Calculations on cubic KZnF3 with HSE06+D3 (remark: of the electrons alone, at long wavelengths) yield a refractive index of 1.48 and a birefringence of 0.000. Measurements on KZnF3 (Pm-3m) find a refractive index of 1.53 (at 589 nm).
With r2SCAN+rVV10, we obtain for CdSnSbAs (R3m, #160) an elastic constant (C11) of 87.0 GPa, an elastic constant (C12) of 40.4 GPa, an elastic constant (C13) of 23.5 GPa, an elastic constant (C33) of 77.4 GPa, an elastic constant (C44) of 13.1 GPa and an elastic constant (C14) of -4.9 GPa.
With r2SCAN, we obtain for Er4YAl15 (R-3m) a states at the Fermi level per eV per atom of its element (Er 5d) of 0.42, a states at the Fermi level per eV per atom of its element (Y 4d) of 0.35 and a states at the Fermi level per eV per atom of its element (Al 3p) of 0.18.
Calculations on Ca4Cd3Pb (I4/mmm) with r2SCAN yield a shear modulus of 26 GPa and a Young's modulus of 62 GPa.
Calculations on YMgRh4In2 (P4/mmm, #123) with r2SCAN yield a reflectance (450 nm) of 51 %, a reflectance (550 nm) of 48 %, a reflectance (633 nm) of 56 % and a reflectance (650 nm) of 58 %.
Calculations on Ti4AlC2S (P-6m2) with r2SCAN yield a nearest neighbours (Ti–C) of 2.12 Å, a nearest neighbours (Ti–S) of 2.49 Å and a nearest neighbours (Ti–Al) of 2.89 Å.
Calculations on WMoPt2 (Cmmm, #65) with PET-OMAD-S (machine-learned potential) yield a bulk modulus of 295 GPa.
With HSE06+SOC, we obtain for the interface of In0.125Al0.6875Ga0.1875As0.875P0.125 with GaAs, coherently strained to (001)-oriented GaAs an electron barrier from the first layer into the second of -0.211 eV, a hole barrier from the first layer into the second of -0.408 eV, a calculated first layer's gap of 1.92 eV and a calculated second layer's gap of 1.30 eV.